DFT results

orthorhombic MnFeSnSe₃ in Cmcm, no. 63
functional: r2SCAN+rVV10
magnetic moment per atom: 0.17 μB per atom

tetragonal Ti₃W₄B₈ in P4₂mc, no. 105
functional: DFT-PBEsol
magnetic moment per atom: 0.00 μB per atom

tetragonal Sr₂FeO₃I in P4/nmm, no. 129
functional: r2SCAN+U+rVV10
magnetic moment per atom: 0.00 μB per atom

tetragonal Fe₆TlGe in P4/mmm, no. 123
functional: DFT-PBEsol
magnetic moment per atom: 1.69 μB per atom

orthorhombic VNi₅Rh₂ in Pbam, no. 55
functional: DFT-r2SCAN
magnetic moment per atom: 0.40 μB per atom

cubic Re₃Pd in Pm-3m, no. 221
functional: DFT-r2SCAN
magnetic moment per atom: 0.00 μB per atom

cubic Ir₇Ni in Fm-3m, no. 225, [110] axis strained uniaxially by +3%
functional: DFT-PBEsol
magnetic moment per atom: 0.25 μB per atom

tetragonal CeRu₂Si₂ in I4/mmm, no. 139
functional: PBE+D3
remark: in its own antiferromagnetic order
magnetic moment per atom: 0.00 μB per atom

Cr7Ir in I4/mmm
functional: DFT-PBEsol
remark: doubtful
magnetic moment per atom: 0.14 μB per atom

orthorhombic LiLa₄NiO₈ in Cmmm, no. 65
functional: r2SCAN+U
magnetic moment per atom: 0.00 μB per atom

rhombohedral hafnium(I) chloride (HfCl) in R-3m, no. 166
functional: r2SCAN+D4
magnetic moment per atom: 0.00 μB per atom

cubic Fr₂LiPuBr₆ in Fm-3m, no. 225
functional: r2SCAN+rVV10
magnetic moment per atom: 0.50 μB per atom

triclinic Li₄V₃OF₁₁ in P1, no. 1
functional: r2SCAN+U
magnetic moment per atom: 0.00 μB per atom

spinel cobalt(II) chromite in Fd-3m, no. 227
functional: r2SCAN+U
magnetic moment per atom: 0.43 μB per atom
observed: saturation moment per atom 0.0257 μB (spinel, 4 K)

CuRu2O6 in P42/mnm
functional: DFT-r2SCAN
magnetic moment per atom: 0.00 μB per atom

tetragonal indium sulphide
functional: DFT-r2SCAN
magnetic moment per atom: 0.00 μB per atom

monoclinic Na₂BiTi₂TaO₃F₁₂ in Cc, no. 9
functional: HSEsol
magnetic moment per atom: 0.00 μB per atom

hexagonal vanadium(IV) sulfide (VS₂) in P6₃/mmc, no. 194
functional: r2SCAN+rVV10
magnetic moment per atom: 0.31 μB per atom

cubic ScFeZn₄ in F-43m, no. 216
functional: DFT-r2SCAN
magnetic moment per atom: 0.00 μB per atom

cubic Tm₆Cu₁₆Al₇ in Fm-3m, no. 225
functional: DFT-r2SCAN
remark: 4f moments left out
magnetic moment per atom: 0.00 μB per atom

monoclinic Tl₃YPu₂S₆ in C2/m, no. 12
functional: r2SCAN+rVV10
magnetic moment per atom: 0.00 μB per atom

orthorhombic Cs₂CrI₂Cl₂ in Cmce, no. 64
functional: r2SCAN+U+rVV10
magnetic moment per atom: 0.57 μB per atom

Ge2TeSe2 in Cc
functional: r2SCAN+rVV10
magnetic moment per atom: 0.00 μB per atom

rhombohedral Pb₂AcFeO₆ in R3, no. 146
functional: r2SCAN+U
magnetic moment per atom: 0.00 μB per atom